Simulation summary

Within r2SCAN, Sc8C3OSe4 (R-3m) is found to have an elastic constant (C11) of 234 GPa, an elastic constant (C12) of 66.3 GPa, an elastic constant (C13) of 65.3 GPa, an elastic constant (C33) of 237 GPa, an elastic constant (C44) of 90.6 GPa and an elastic constant (C14) of -6.5 GPa. LaRhC<sub>2</sub> (P4<sub>1</sub>) was studied in r2SCAN, where its elastic constant (C16) equals -0.8 GPa. Within r2SCAN, Mn<sub>11</sub>Si<sub>5</sub> (Pm-3m) is found to have an elastic constant (C11) of 289 GPa, an elastic constant (C12) of 176 GPa and an elastic constant (C44) of 147 GPa. Within r2SCAN, Na(ClO<sub>2</sub>)F<sub>2</sub> (Cmcm) is found to have an elastic constant (C44) of 8.7 GPa, an elastic constant (C55) of 7.2 GPa and an elastic constant (C66) of 3.4 GPa.